Calculated properties

* Ge2 Pb2 Y1 (P-3m1): DFT-LDA conventional cell volume (5 atoms) 130.3 Å³, volume per atom 26.05 Å³
* Al1 Ga6 In1 S2 Te6 (Cm): HSE06+D3 volume of the conventional unit cell (32 atoms) 937.4 Å³
* Al8 Nb1 (I4/mmm): GGA-PBEsol volume of the unit cell (18 atoms) 291.3 Å³, volume per atom 16.18 Å³
* LuTaO$_4$ (lutetium tantalate) (I-4m2): DFT-LDA unit cell volume (12 atoms) 164.2 Å³
* Ba1 Be2 P2 (I4/mmm): HSE cell volume V 178.8 Å³, number of atoms in the cell 10
* Lu1 P5 Y4 (I4/m): OFR2 unit cell volume 439.5 Å³, number of formula units Z 2
* Ga1 Pd6 Sr2 (C2/m): BEEF-vdW cell volume (Z = 2) 364.3 Å³
* Br1 Ir1 Se2 (P2$_1$/c): r²SCAN+D4 conventional cell volume 359.8 Å³, number of atoms in the cell 16